## tetragonal Pd<sub>5</sub>MnAs (space group P4/mmm)
r²SCAN results
cell volume per atom: 15.6 Å³ per atom

## monoclinic Hg<sub>2</sub>K<sub>2</sub>Rb<sub>2</sub>O (space group C2/m)
r²SCAN results
ρλ along the worst axis: 231 ×10⁻¹⁶ Ω m²

## NaLiNi(PO4)F (space group P21/c), at 300 K
r2SCAN+U results
κ<sub>L</sub> along a in a single 100 nm grain: 1.9 W/mK
intragrain lattice thermal conductivity along b for a grain size of 100 nm: 2.1 W/mK
lattice contribution to the thermal conductivity along c within one grain of size 100 nm: 2.3 W/mK

## tetragonal Ga<sub>2</sub>Rh<sub>4</sub>ScY (space group P4/mmm)
r²SCAN results
Y 4d partial density of states at the Fermi level per eV per Y atom: 0.16
Sc 3d partial density of states at the Fermi level per eV per Sc atom: 0.15
Rh 4d partial density of states at the Fermi level per eV per Rh atom: 0.12
Ga 4s partial density of states at the Fermi level per eV per Ga atom: 0.003
Ga 4p partial density of states at the Fermi level per eV per Ga atom: 0.16

## rhombohedral Co<sub>3</sub>Yb (space group R-3m)
r²SCAN results
avg. Bader charge (Yb): 1.29 e
avg. Bader charge (Co): -0.43 e

## monoclinic Cs<sub>2</sub>CmCl<sub>8</sub> (space group C2/m)
r2SCAN+rVV10 results
distance between nearest chlorine atoms: 2.08 Å
Cm–Cl nearest-neighbor distance: 2.64 Å
minimum Cs–Cl interatomic distance: 3.35 Å

## Sr2PbF8 (space group Cm)
r²SCAN results
minimum Pb–F interatomic distance: 2.07 Å
minimum Sr–F interatomic distance: 2.49 Å

## monoclinic ordered GaSbSe<sub>1.5</sub>Te<sub>1.5</sub> (space group P2/m)
r²SCAN results
calculated band gap: 0.00 eV

## fcc Au(100)/monoclinic Ga<sub>2</sub>O<sub>3</sub>(100)
r2SCAN+rVV10 results
shortest interatomic distance across the interface: 2.69 Å
interfacial dipole energy: 0.73 eV

## hexagonal Co<sub>30</sub>Lu<sub>6</sub>P<sub>19</sub> (space group P-6)
r²SCAN results
calculated band gap: 0.00 eV

## rhombohedral PtTl<sub>3</sub>K<sub>3</sub>O<sub>8</sub> (space group R-3m)
r²SCAN results
electron DOS effective mass: 0.56 m₀
N<sub>c</sub> at 300 K: 1.1e+19 per cm³
spacing of the two lowest CBs: 1.67 eV
hole eff. mass: 2.1 m₀
hole DOS mass m<sub>dh</sub>: 3.6 m₀
effective density of states in the valence band at 300 K: 1.7e+20 per cm³

## monoclinic MgBiO<sub>3</sub> (space group P2<sub>1</sub>/c), (001)-oriented surface, MgO termination above MgO and, on the other side, O termination above O and 2 Bi
r²SCAN results
energy of the lowest unoccupied surface state below the CBM: 1.15 eV
mean tensile surface stress averaged over in-plane directions: 1.7 N/m

## tetragonal Rh<sub>6</sub>FeCr (space group P4/mmm)
r²SCAN results
B<sub>0</sub>: 238 GPa

## monoclinic C<sub>12</sub>H<sub>10</sub>Se<sub>2</sub> (space group P2<sub>1</sub>/c)
rVV10 results
cell volume per atom: 11.5 Å³ per atom

## Au3PS4 (space group I-42m)
r²SCAN results
E<sub>form</sub>: 0.01 eV per atom

## tetragonal AlIrSc<sub>2</sub> (space group P4/mmm), (110)-oriented surface, 9.3 Å slab
r²SCAN results
γ<sub>surf</sub>: 1.51 J/m^2

## trigonal BiGeTe<sub>3</sub> (space group P-31m), point defect F<sub>Te</sub>, at the allowed chemical potentials that minimize its formation energy
r2SCAN+rVV10 with HSE06 band edges results
formation energy (charge +1, Fermi level at VBM): 0.77 eV
formation energy (charge -1, Fermi level at VBM): 1.31 eV

## monoclinic Ge<sub>2</sub>O<sub>3</sub> (space group P2<sub>1</sub>/c)
r²SCAN results
lowest q = 0 optical phonon frequency ν<sub>opt</sub> (minus sign if imaginary): 100.1 cm^-1
average high-frequency dielectric constant: 5.367
mean long-wavelength refractive index: 2.317

## monoclinic Fe<sub>3</sub>O<sub>16</sub>P<sub>2</sub> (space group C2/m)
r2SCAN+U results
largest local spin moment inside an integration sphere: 3.87 μ_B

## monoclinic ScBi<sub>3</sub>S<sub>6</sub> (space group P2<sub>1</sub>/m), n-type conduction
r2SCAN with spin–orbit coupling results
remark: The undoped crystal's own electrons and holes change the coefficient by 10 μV/K or more up to 10¹⁹ per cm³ at 900 K, and the second set's often at heavier doping and lower temperature too. Those values hang on the gap, and on giving electrons and holes the same relaxation time. r2SCAN usually makes a gap too narrow. HSE06 gives these bands a gap of 1.07 eV
S (900 K, doping 1e+18 cm⁻³): -270 uV/K
S (900 K, doping 1e+19 cm⁻³): -410 uV/K
S (900 K, doping 1e+20 cm⁻³): -231 uV/K
S (900 K, doping 1e+21 cm⁻³): -50 uV/K

## tetragonal Ru<sub>5</sub>TaZr<sub>2</sub>B<sub>2</sub> (space group P4/mbm)
r²SCAN results
reflectance at 450 nm: 56 %
reflectance at 550 nm: 55 %
reflectance at 633 nm: 54 %
reflectance at 650 nm: 54 %

## orthorhombic AuPdV (space group Imm2)
r²SCAN results
cell volume per atom: 15.5 Å³ per atom

## 4H-SiC (space group P63mc), interstitial Mg, in the growth that favours it most
r2SCAN with HSE06 band edges results
remark: further charges may be stable
defect formation enthalpy with the Fermi energy at midgap: 5.13 eV

## BaGaH4I (space group C2/m)
r²SCAN results
calculated band gap: 3.46 eV